DFT results

Compound; System; Functional; Remark; Result; experiment
P63/mmc Re(0001) on Pnma YScO3(110); -; r2SCAN+rVV10 with HSE06 band edges; this method failed a lab check: a barrier's change between two metals on one substrate; "Schottky barrier height for electrons 2.84 eV; Schottky barrier height for holes 3.46 eV"; -
Zn on top of InGaP2(001); -; r2SCAN with HSE06 band edges; "this method failed a lab check: a barrier's change between two contacts on one III–V crystal; this method failed a lab check: a barrier's change between two nitrides or other such compounds on Si or Ge"; "Schottky barrier height for electrons 0.891 eV; Schottky barrier height for holes 0.843 eV"; -
Zr3Cu4Si2 on top of AlGaSb2(110); -; r2SCAN with HSE06 band edges; this method failed its lab check; "Schottky barrier height for electrons 0.31 eV; Schottky barrier height for holes 0.54 eV"; -
VN on top of BP(001); -; r2SCAN with HSE06 band edges; "this method failed a lab check: a barrier's change between two contacts on one III–V crystal; this method failed a lab check: a barrier's change between two nitrides or other such compounds on Si or Ge"; "Schottky barrier height for electrons 1.26 eV; Schottky barrier height for holes 0.69 eV"; -
TaSi2 on top of H-terminated diamond(111); -; r2SCAN with HSE06 band edges; this method failed its lab check; "Schottky barrier height for electrons 4.74 eV; Schottky barrier height for holes 0.55 eV"; -
V on 3C-SiC(110); -; r2SCAN with HSE06 band edges; this method failed its lab check; "Schottky barrier height for electrons 0.31 eV; Schottky barrier height for holes 1.91 eV"; -
NbAs2(20-1) (C2/m)/HfGeO4(001) (I41/a); -; r2SCAN+rVV10 with HSE06 band edges; this method failed a lab check: a barrier's change between two metals on one substrate; "Schottky barrier height for electrons 1.83 eV; Schottky barrier height for holes 4.41 eV"; -
Fm-3m Au(111) on R-3 SbI3(0001); -; r2SCAN+rVV10 with HSE06 band edges; this method failed a lab check: a barrier's change between two metals on one substrate; "Schottky barrier height for electrons 0.605 eV; Schottky barrier height for holes 1.58 eV"; -
TiCo2 on top of 4H-SiC(000-1); -; r2SCAN with HSE06 band edges; this method failed its lab check; "Schottky barrier height for electrons 1.07 eV; Schottky barrier height for holes 2.07 eV"; -
RuB2 on top of CdS(10-10); -; r2SCAN with HSE06 band edges; this method failed its lab check; "Schottky barrier height for electrons 0.17 eV; Schottky barrier height for holes 1.99 eV"; -
Pd(110) (Fm-3m)/AlP(110) (F-43m); -; r2SCAN+rVV10 with HSE06 band edges; this method failed a lab check: a barrier's change between two metals on one substrate; "Schottky barrier height for electrons 1.06 eV; Schottky barrier height for holes 1.20 eV"; -
Pr(0001) (P63/mmc)/Sc2S3(001) (Fddd); -; r2SCAN+rVV10 with HSE06 band edges; "this method failed a lab check: a barrier's change between two metals on one substrate; 4f levels left out"; "Schottky barrier height for electrons 0.21 eV; Schottky barrier height for holes 1.72 eV"; -
Pm-3m HoMg(111) on R-3c AlF3(0001); -; r2SCAN+rVV10 with HSE06 band edges; "this method failed a lab check: a barrier's change between two metals on one substrate; 4f levels left out"; "Schottky barrier height for electrons 1.92 eV; Schottky barrier height for holes 8.83 eV"; -
Fm-3m Ni(111) on R-3c Al2O3(0001); -; r2SCAN+rVV10 with HSE06 band edges; this method failed a lab check: a barrier's change between two metals on one substrate; "Schottky barrier height for electrons 5.42 eV; Schottky barrier height for holes 2.77 eV"; Ni on Al2O3 (amorphous): Schottky barrier for electrons 3.5 eV (ALD film on (100) Si, not crystallized, internal photoemission)
Ti3AlC(100) (Pm-3m)/BP(110) (F-43m); -; r2SCAN+rVV10 with HSE06 band edges; this method failed a lab check: a barrier's change between two metals on one substrate; "Schottky barrier height for electrons 1.22 eV; Schottky barrier height for holes 0.73 eV"; -
amorphous Hf2Ta2O9/Si interface; -; r2SCAN with hybrid band edges; "a learned potential made the glass; this method failed its lab check"; "conduction band offset (CBO, Hf2Ta2O9 relative to Si) 1.043 eV; valence band offset (VBO, barrier for holes) 3.718 eV"; -
Hf on Ge(001); -; r2SCAN with HSE06 band edges; -; "Schottky barrier height for electrons 0.351 eV; Schottky barrier height for holes 0.302 eV"; Hf on Ge: Schottky barrier for electrons 0.64 eV (300 K, n-type, highest reported value)
LaMg2(111) (Fd-3m)/GaN(10-10) (P63mc); -; r2SCAN+rVV10 with HSE06 band edges; this method failed a lab check: a barrier's change between two metals on one substrate; "Schottky barrier height for electrons 0.71 eV; Schottky barrier height for holes 2.49 eV"; -
ScRh3(110) (Pm-3m)/Sb2S3(100) (Pnma); -; r2SCAN+rVV10 with HSE06 band edges; this method failed a lab check: a barrier's change between two metals on one substrate; "Schottky barrier height for electrons 0.79 eV; Schottky barrier height for holes 1.00 eV"; -
ScSe on Ga2AsSb(001); -; r2SCAN with HSE06 band edges; this method failed its lab check; "Schottky barrier height for electrons 0.11 eV; Schottky barrier height for holes 0.30 eV"; -
Pm-3m HoHg(110) on R-3m GaGeTe(0001); -; r2SCAN+rVV10 with HSE06 band edges; "this method failed a lab check: a barrier's change between two metals on one substrate; 4f levels left out"; "Schottky barrier height for electrons 0.20 eV; Schottky barrier height for holes 0.61 eV"; -
monolayer WSe2 on Ru(10-11); -; r2SCAN+rVV10 with HSE06 band edges; this method failed a lab check: a barrier's change between two contacts, against spectra; "Schottky barrier height for electrons 0.887 eV; Schottky barrier height for holes 0.863 eV"; -
HfPd3 on GaAs(001); -; r2SCAN with HSE06 band edges; this method failed its lab check; "Schottky barrier height for electrons 0.72 eV; Schottky barrier height for holes 0.50 eV"; -
YGe3(001) (Cmcm)/Ge(111) (Fd-3m); -; r2SCAN+rVV10 with HSE06 band edges; this method failed a lab check: a barrier's change between two metals on one substrate; "Schottky barrier height for electrons 0.62 eV; Schottky barrier height for holes 0.05 eV"; -
TmIn3(110) (Pm-3m)/NdGaO3(001) (Pnma); -; r2SCAN+rVV10 with HSE06 band edges; "this method failed a lab check: a barrier's change between two metals on one substrate; 4f levels left out"; "Schottky barrier height for electrons 1.70 eV; Schottky barrier height for holes 3.98 eV"; -
Fm-3m NbN(100) on R-3 ZnPtF6(11-20); -; r2SCAN+rVV10 with HSE06 band edges; this method failed a lab check: a barrier's change between two metals on one substrate; "Schottky barrier height for electrons 0.647 eV; Schottky barrier height for holes 3.62 eV"; -
Ni2B(101) (I4/mcm)/InGaO3(10-10) (P63/mmc); -; r2SCAN+rVV10 with HSE06 band edges; this method failed a lab check: a barrier's change between two metals on one substrate; "Schottky barrier height for electrons 0.40 eV; Schottky barrier height for holes 2.90 eV"; -
P4/mmm CoPt(101) on P63mc BeO(10-10); -; r2SCAN+rVV10 with HSE06 band edges; this method failed a lab check: a barrier's change between two metals on one substrate; "Schottky barrier height for electrons 5.33 eV; Schottky barrier height for holes 4.27 eV"; -
TaO2(100) (P42/mnm)/CuRhO2(11-20) (R-3m); -; r2SCAN+rVV10 with HSE06 band edges; this method failed a lab check: a barrier's change between two metals on one substrate; "Schottky barrier height for electrons 0.54 eV; Schottky barrier height for holes 1.76 eV"; -
I4/mcm Hf2Si(211) on P-6m2 InSe(0001); -; r2SCAN+rVV10 with HSE06 band edges; this method failed a lab check: a barrier's change between two metals on one substrate; "Schottky barrier height for electrons 0.60 eV; Schottky barrier height for holes 0.50 eV"; -
O interstitial at the TiGe2(010)/Ge(001) interface; 1.24·10¹⁴ at./cm²; DFT-HSE06; "another sort of site lies lower; an idealized interface; the same calculation in r2SCAN failed its lab check"; "n-type SBH 0.69 eV; Schottky barrier height to p-type material, φBp 0.06 eV"; -
Na(110) (Im-3m)/YCrO3(100) (Pnma); -; r2SCAN+rVV10 with HSE06 band edges; this method failed a lab check: a barrier's change between two metals on one substrate; "Schottky barrier height for electrons 1.90 eV; Schottky barrier height for holes 2.54 eV"; -